Calculated properties

* Ba3SnO (Imma): HSE unit cell volume (Z = 4) 652.1 Å³
* polar orthorhombic HfO₂ (Pca2₁, No. 29): GGA-PBEsol unit cell volume (Z = 4) 132.1 Å³
* HfZrGe₂S₈ (Immm, No. 71): MACE-MPA-0 (machine-learned potential) unit cell volume 508.1 Å³, number of atoms in the cell 24
* Cr₁₁VTa₄Ti₂ (P3m1, No. 156): r²SCAN unit cell volume 245.0 Å³, number of formula units Z 1
* Zn₄AgHf (P4/mmm, No. 123): PET-MAD-S 1.6 (machine-learned potential) unit cell volume 94.14 Å³, number of formula units Z 1
* L12 Ni₃Co (Pm-3m, No. 221): r²SCAN unit cell volume 42.33 Å³, number of formula units Z 1, volume per atom 10.58 Å³
* Cu₂P (Fm-3m, No. 225): r²SCAN unit cell volume (12 atoms) 161.5 Å³
* ZnNiCe (P-62m, No. 189): r²SCAN unit cell volume 162.1 Å³, number of formula units Z 3
* MgPdCuAu (Pmmm): r²SCAN unit cell volume 59.56 Å³, number of atoms in the cell 4
* Lu₂Te₃ (R-3c, No. 167): GGA-PBEsol unit cell volume (hexagonal axes) 977.0 Å³, number of atoms in the cell 30, volume per atom 32.57 Å³
* CaCl2 (P42/mnm): GGA-PBE unit cell volume 175.0 Å³, number of atoms in the cell 6
* InAl (P4/mmm, No. 123): GGA-PBE unit cell volume (2 atoms) 44.21 Å³, volume per atom 22.10 Å³
* WSTe (Pm, No. 6): HSE06+D3 unit cell volume 129.0 Å³, number of atoms in the cell 6
* Co₄Nb₂Ta₂SiGe₃ (I-42m, No. 121): GGA-PBEsol unit cell volume 356.2 Å³, number of atoms in the cell 24
* Rb2TeI6 (Fm-3m): r²SCAN+rVV10 unit cell volume (Z = 4) 1553 Å³, volume per atom 43.14 Å³
* TlHgMg₂ (P6₃/mmc, No. 194): r²SCAN unit cell volume (Z = 2) 185.3 Å³, volume per atom 23.16 Å³